DFT results

Q: What does HSE06 + spin-orbit coupling give for electrons in Ba2PdTiO6 [Fm-3m]?
A: The highest power factor normalised by the relaxation time at 300 K is 39 ×10¹⁰ W/(m K² s), the highest power factor normalised by the relaxation time at 600 K is 71 ×10¹⁰ W/(m K² s) and the highest power factor normalised by the relaxation time at 900 K is 98 ×10¹⁰ W/(m K² s).

Task: estimate the r2SCAN meta-GGA result for NpUSbN$_2$ [I4mm].
Answer: ħω_p 0.58 eV, square root of the mean-square Fermi velocity 1.88 ×10⁵ m/s, electrical resistivity times electron MFP 311 ×10⁻¹⁶ Ω m², minimum plasma frequency 0.16 eV, largest principal plasma frequency 0.70 eV and ρλ product along the best axis 214 ×10⁻¹⁶ Ω m²